Computed values

When L10 NiPt (space group P4/mmm) is calculated with LAK, the magnetic moment is 1.37 μB/formula unit.
When CuZrN2 (space group No. 166) is calculated with LDA, the total spin moment is 0.00 μB per formula unit.
When FePd5Sb (space group No. 123) is calculated with AM05, the net magnetic moment is 0.00 μB per formula unit.
When GaNiO3 (space group No. 148) is calculated with PBEsol (remark: not the ground state; doubtful: the run may have ended in a false, metastable or unconverged electronic or spin state), the total magnetic moment is 0.00 μB/formula unit.
When CuMg3V16O36 (space group P1) is calculated with r2SCAN+U, the total magnetic moment per formula unit is 1.00 μB.
We ran r2SCAN+U on Y5W2O12 (space group C2/m) (remark: the magnetic order is undecided) and found that its net magnetic moment is 1.00 μB/formula unit.
We ran r2SCAN+rVV10 on AuB26N27 (space group No. 8) and found that its total magnetic moment is 0.00 μB per formula unit.
When La2FeAlO6 (space group No. 225) is calculated with r2SCAN (remark: another spin order may be lower), the magnetic moment is 5.0 μB/formula unit.